Calculated properties

formula	space group	method	heat of formation [eV atom⁻¹]
Sc2NiPd	Fm-3m	LDA	-0.71